VGaO2(0001) slab [R-3m] by r2SCAN → adsorption energy of whole H2O in r2SCAN -0.43 eV